Simulation summary

| compound | symmetry | theory | remark | magnetic moment [μB per formula unit] |
|---|---|---|---|---|
| Ca2NiAs | Cmcm, orthorhombic | r2SCAN | - | 0.00 |
| L12 ScPt3 | - | vdW-DF2 | - | 0.00 |
| Mg3HfTi2Ag6 | Cmmm, orthorhombic | AM05 | another spin order may be lower | 1.66 |
| MnCu3 | Pm-3m, cubic | LDA+SOC | not the ground state | 3.77 |
| DyPtAuIn | P4/nmm, tetragonal | PBE | 4f moments left out | 0.00 |
| Fe2GeN3 | Imm2 | r2SCAN | - | 0.00 |
| niobium oxydibromide | Cm, monoclinic | rev-vdW-DF2 | - | 0.00 |
| Ga11CrSe30 | P1, triclinic | r²SCAN+rVV10 | the magnetic order is undecided | 3.00 |
| Co3Si | Cmcm, orthorhombic | PBEsol | - | 2.8 |
| AlGeP | P3m1, trigonal | r2SCAN | - | 0.00 |
| Hf2Ta2C3 | R-3m | PBEsol | - | 0.00 |
| LaDyO3 | Pnma | r2SCAN | 4f moments left out | 0.00 |
| KCr3SeS4 | C2/m, monoclinic | r2SCAN | - | 6.00 |
| PbCuPt2O6 | Cmmm, orthorhombic | HSE06 | another spin order may be lower | 1.0 |
| Tl4PbSe4 | P21/c | r²SCAN+rVV10 | - | 0.00 |
| NdZnAsO | P4/nmm, tetragonal | HSE06 | 4f moments left out | 0.00 |
| Cs4BaU3O12 | R-3m | r2SCAN | - | 0.00 |
| Hg5Zr11N7 | R3m, rhombohedral | r2SCAN | - | 0.00 |
| Ac4P2H2TeS | R3m, rhombohedral | optB86b-vdW | - | 0.00 |
| NaLaAl4Si4 | P-3m1 | PBEsol | - | 0.00 |
| V3Mn2Rh | P4/mmm, tetragonal | r2SCAN | - | 0.7 |
| PtPd2Ni6 | C2/m, monoclinic | PBEsol | another spin order may be lower | 5.29 |
| Fe5Co | P-3m1, trigonal | r2SCAN | - | 14.92 |
| In16SnGe7Te32 | I-4, tetragonal | HSEsol | - | 0.00 |
| Be2Co4Al2O11 | C2/c | PBEsol | - | 0.00 |
| VMo3Co4Si4 | P-43m | PBE | another spin order may be lower | 1.85 |
| Fe4Ga3Ge | P4/mmm, tetragonal | BEEF-vdW | another spin order may be lower | 1.52 |
| AlB2-type CaGa2 | - | r2SCAN | - | 0.00 |
| MnFe3 | P2/m | PW91 | another spin order may be lower | 7.27 |
| Fe4CoPd2Cu | P4/mmm, tetragonal | PBEsol | another spin order may be lower | 12.96 |
| cubic GaV4Se8 | - | revPBE | - | 5.00 |
| Pd2BiSb | P-6m2, hexagonal | r2SCAN | - | 0.00 |